{"compound": "GaInSbAs", "space_group": "R3m, no. 160", "method": "DFT (PBEsol)", "unit cell volume (hexagonal axes) [Å³]": 340.0, "number of atoms in the cell": 12}
{"compound": "Nb2YLaO8", "space_group": "C2, no. 5", "method": "r2SCAN+rVV10", "volume of the unit cell [Å³]": 311.4, "number of atoms in the cell": 24}